Simulation summary

Within r2SCAN, potassium copper sulfide (K2Cu9S8) (Immm) is found to have an E_f of -0.49 eV per atom.